Calculated properties

SrZr₀.₆₂₅Hf₀.₃₇₅O₃ (Pnma), substitutionally disordered alloy / HSE06 / theoretical VBM–CBM gap 5.58 eV
NbCuS₂ (P6₃/mmc) / r2SCAN / bulk modulus B 110 GPa
Ca₃Sr₂P₄ (P2₁/c) / r²SCAN + SOC (remark: The undoped crystal's own electrons and holes change the coefficient by 10 μV/K or more up to 10¹⁹ per cm³ at 900 K, and the second set's often at heavier doping and lower temperature too. Those values hang on the gap, and on giving electrons and holes the same relaxation time. r2SCAN usually makes a gap too narrow. HSE06 gives these bands a gap of 1.53 eV) / carrier concentration n = p in the undoped material at 600 K 1.1e+16 cm⁻³ / carrier concentration n = p in the undoped material at 900 K 7.2e+17 cm⁻³
Tl3Sr2BiO8 (R3m) / r2SCAN / distance to the convex hull 89 meV per atom / cohesive energy of the solid 3.98 eV per atom / volumetric mass density 7.79 g/cm3 / spin-orbit-corrected formation energy per atom -1.441 eV per atom
a-Al₂Zr₂O₇/4H-SiC stack / dielectric-dependent PBE0 (remark: a learned potential made the glass) / theoretical electronic band gap of the insulating layer 6.33 eV
orthorhombic Ni₃As₂O₈ / r²SCAN+U / per-axis rms displacement of Ni atoms from equilibrium at 0 K 0.039 Å / per-axis rms displacement of As atoms from equilibrium at 0 K 0.033 Å / per-axis rms displacement of O atoms from equilibrium at 0 K 0.053 Å
NiHf₄Si (P4/mcc), neutral Si_Ni center, 24-atom simulation cell, with respect to the elemental phases / r²SCAN+rVV10 (remark: doubtful: it includes the strain energy of another functional's geometry) / defect formation enthalpy ΔHf -1.36 eV
AlCr₂LuO₆ (R3) / HSE06 / elastic stiffness coefficient c44 122.0 GPa / maximum local spin moment 2.623 μB / Hill-averaged Poisson ratio 0.285 / isotropic aggregate VP 7.434 km/s / vt (polycrystal) 4.078 km/s / Debye temperature ΘD from the average sound velocity 623.8 K